First-principles data

## chalcopyrite AgAlSe2 (space group I-42d)
DFT-PBEsol results
volume of the unit cell (16 atoms): 385.2 Å³
volume per atom: 24.08 Å³